1. MoO3 in P63: r2SCAN volume of the unit cell 359.5 Å³, number of formula units Z 6